First-principles data

When HfO3 (Cmcm) ((010) in-plane biaxial strain of +0.5%) is calculated with HSE06+D3(BJ), the strong-absorption onset (α = 10 μm⁻¹) is 7.984 eV, the optical reflectivity at a wavelength of 589 nm is 9.588 %, the n at 589 nm is 1.897, the extinction coefficient at 589 nm is 0.000, the n at 193 nm is 2.184 and the extinction coefficient at 193 nm is 0.022.

When ordered In0.375Ga0.5Al0.125As (Pm) is calculated with r²SCAN, the strong-absorption onset (α = 10 μm⁻¹) is 2.229 eV, the optical reflectivity at a wavelength of 589 nm is 34.46 %, the n at 589 nm is 3.801, the n at 193 nm is 1.248 and the extinction coefficient at 193 nm is 2.590.

When Ba2BiTaO6 (C2/m) (uniaxial [001] strain of +1.5%) is calculated with GW (G₀W₀@HSE06), the strong-absorption onset (α = 10 μm⁻¹) is 4.464 eV, the optical reflectivity at a wavelength of 589 nm is 14.44 %, the n at 589 nm is 2.226, the extinction coefficient at 589 nm is 0.000, the n at 193 nm is 2.781 and the extinction coefficient at 193 nm is 1.323.

When GaBr2 (C2/m) is calculated with GW (G₀W₀@r2SCAN), the strong-absorption onset (α = 10 μm⁻¹) is 4.933 eV, the optical reflectivity at a wavelength of 589 nm is 10.24 %, the n at 589 nm is 1.941, the extinction coefficient at 589 nm is 0.000, the n at 193 nm is 2.145 and the extinction coefficient at 193 nm is 0.526.

When Na4Li4HfSnO8 (P-1) is calculated with r²SCAN, the strong-absorption onset (α = 10 μm⁻¹) is 4.607 eV, the optical reflectivity at a wavelength of 589 nm is 7.994 %, the n at 589 nm is 1.788, the extinction coefficient at 589 nm is 0.000, the n at 193 nm is 1.989 and the extinction coefficient at 193 nm is 0.429.